DFT results

Crystal & Space group & Method & Result \\
\hline
Sn$_3$Au$_4$CuSr$_2$ & No. 115 & r²SCAN & ε″ (interband, 0.5 eV) 72; ε″ (interband, 0.75 eV) 30; ε″ (interband, 1 eV) 18; ε″ (interband, 1.25 eV) 15; ε″ (interband, 1.5 eV) 20; ε″ (interband, 2 eV) 18 \\
Al$_3$ZnCa$_3$Si$_2$ & No. 189 & r²SCAN & ε″ (interband, 0.5 eV) 25; ε″ (interband, 0.75 eV) 14; ε″ (interband, 1 eV) 17; ε″ (interband, 1.25 eV) 32; ε″ (interband, 1.5 eV) 32; ε″ (interband, 2 eV) 26 \\
Sn$_2$Ba & No. 227 & r²SCAN & ε″ (interband, 3 eV) 12; ε″ (interband, 5 eV) 5.5 \\
RuSm$_2$Ge$_2$ & No. 12 & r²SCAN & ε″ (interband, 3 eV) 14; ε″ (interband, 5 eV) 9.7 \\
tetragonal Pd2Si2Tm & I4/mmm & r²SCAN & ε″ (interband, 3 eV) 7.6; ε″ (interband, 5 eV) 7.7 \\
ScTiGa & P4/nmm & r²SCAN & ε″ (interband, 3 eV) 10; ε″ (interband, 5 eV) 6.0 \\
PtRhO4 & P2/m & r²SCAN & ε″ (interband, 3 eV) 6.3; ε″ (interband, 5 eV) 9.3 \\
ZnRu$_3$ & No. 187 & r²SCAN & ε″ (interband, 0.5 eV) 28; ε″ (interband, 0.75 eV) 49; ε″ (interband, 1 eV) 83; ε″ (interband, 1.25 eV) 71; ε″ (interband, 1.5 eV) 58; ε″ (interband, 2 eV) 56 \\
Al$_5$Cu$_3$La$_2$ & No. 72 & r²SCAN & ε″ (interband, 0.5 eV) 59; ε″ (interband, 0.75 eV) 32; ε″ (interband, 1 eV) 24; ε″ (interband, 1.25 eV) 19; ε″ (interband, 1.5 eV) 15; ε″ (interband, 2 eV) 18 \\
In$_2$Au$_2$Ba & No. 12 & r²SCAN & ε″ (interband, 0.5 eV) 44; ε″ (interband, 0.75 eV) 36; ε″ (interband, 1 eV) 38; ε″ (interband, 1.25 eV) 32; ε″ (interband, 1.5 eV) 23; ε″ (interband, 2 eV) 11 \\
Ag$_4$Sc$_5$Y & No. 123 & r²SCAN & ε″ (interband, 3 eV) 8.2; ε″ (interband, 5 eV) 5.6 \\
Pt$_4$Rh$_4$Mo & No. 139 & r²SCAN & ε″ (interband, 0.5 eV) 119; ε″ (interband, 0.75 eV) 104; ε″ (interband, 1 eV) 89; ε″ (interband, 1.25 eV) 84; ε″ (interband, 1.5 eV) 69; ε″ (interband, 2 eV) 41 \\
Cu$_7$Co & No. 225 & r²SCAN & ε″ (interband, 3 eV) 7.1; ε″ (interband, 5 eV) 7.1 \\
IrPd2In3 & Cmmm & r²SCAN & ε″ (interband, 3 eV) 10; ε″ (interband, 5 eV) 9.0 \\
ZnAu$_5$Ag$_2$ & No. 139 & r²SCAN & ε″ (interband, 0.5 eV) 84; ε″ (interband, 0.75 eV) 47; ε″ (interband, 1 eV) 20; ε″ (interband, 1.25 eV) 13; ε″ (interband, 1.5 eV) 8.0; ε″ (interband, 2 eV) 3.3 \\
RhZr$_2$Sc & No. 71 & r²SCAN & ε″ (interband, 0.5 eV) 56; ε″ (interband, 0.75 eV) 47; ε″ (interband, 1 eV) 40; ε″ (interband, 1.25 eV) 29; ε″ (interband, 1.5 eV) 26; ε″ (interband, 2 eV) 23 \\
PdSc$_3$N & No. 221 & r²SCAN & ε″ (interband, 3 eV) 12; ε″ (interband, 5 eV) 6.4 \\
CdCoHo$_4$ & No. 216 & r²SCAN & ε″ (interband, 3 eV) 13; ε″ (interband, 5 eV) 4.8 \\
RuMnV & No. 107 & r²SCAN & ε″ (interband, 3 eV) 25; ε″ (interband, 5 eV) 12 \\
AgPd$_8$Sb$_2$ & No. 71 & r²SCAN & ε″ (interband, 0.5 eV) 60; ε″ (interband, 0.75 eV) 51; ε″ (interband, 1 eV) 49; ε″ (interband, 1.25 eV) 33; ε″ (interband, 1.5 eV) 25; ε″ (interband, 2 eV) 18 \\
ZnRh$_3$La$_2$As$_4$ & No. 115 & r²SCAN & ε″ (interband, 0.5 eV) 41; ε″ (interband, 0.75 eV) 27; ε″ (interband, 1 eV) 24; ε″ (interband, 1.25 eV) 20; ε″ (interband, 1.5 eV) 16; ε″ (interband, 2 eV) 12 \\
VCo6Ga & P4/mmm & r²SCAN & ε″ (interband, 3 eV) 19; ε″ (interband, 5 eV) 6.2 \\
Pt$_6$Pd$_6$La & No. 71 & r²SCAN & ε″ (interband, 0.5 eV) 132; ε″ (interband, 0.75 eV) 79; ε″ (interband, 1 eV) 53; ε″ (interband, 1.25 eV) 37; ε″ (interband, 1.5 eV) 27; ε″ (interband, 2 eV) 19 \\
Al$_5$Ba$_5$Ge & No. 187 & r²SCAN & ε″ (interband, 0.5 eV) 19; ε″ (interband, 0.75 eV) 18; ε″ (interband, 1 eV) 29; ε″ (interband, 1.25 eV) 26; ε″ (interband, 1.5 eV) 19; ε″ (interband, 2 eV) 20 \\
Y2AgHg & Fm-3m & r²SCAN & ε″ (interband, 0.5 eV) 58; ε″ (interband, 0.75 eV) 28; ε″ (interband, 1 eV) 14; ε″ (interband, 1.25 eV) 13; ε″ (interband, 1.5 eV) 14; ε″ (interband, 2 eV) 11 \\
SnGaSe$_3$ & No. 36 & r2SCAN+rVV10 & ε″ (interband, 3 eV) 6.9; ε″ (interband, 5 eV) 13 \\
Ga$_2$PdRu & No. 225 & r²SCAN & ε″ (interband, 3 eV) 8.9; ε″ (interband, 5 eV) 6.9 \\
BiPd$_{12}$Y$_3$ & No. 123 & r²SCAN & ε″ (interband, 0.5 eV) 44; ε″ (interband, 0.75 eV) 32; ε″ (interband, 1 eV) 27; ε″ (interband, 1.25 eV) 19; ε″ (interband, 1.5 eV) 19; ε″ (interband, 2 eV) 20 \\
RhRuY & No. 74 & r²SCAN & ε″ (interband, 3 eV) 16; ε″ (interband, 5 eV) 8.1 \\
Nb5V2Mo4 & C2/m & r²SCAN & ε″ (interband, 0.5 eV) 105; ε″ (interband, 0.75 eV) 53; ε″ (interband, 1 eV) 36; ε″ (interband, 1.25 eV) 28; ε″ (interband, 1.5 eV) 28; ε″ (interband, 2 eV) 27 \\
A-site-ordered perovskite Ru$_4$Cu$_3$LaO$_{12}$ & - & r²SCAN & ε″ (interband, 0.5 eV) 31; ε″ (interband, 0.75 eV) 12; ε″ (interband, 1.25 eV) 3.6; ε″ (interband, 2 eV) 7.3 \\
In$_3$Pd$_2$Sr$_4$ & No. 12 & r²SCAN & ε″ (interband, 0.5 eV) 73; ε″ (interband, 0.75 eV) 45; ε″ (interband, 1 eV) 34; ε″ (interband, 1.25 eV) 21; ε″ (interband, 1.5 eV) 21; ε″ (interband, 2 eV) 11 \\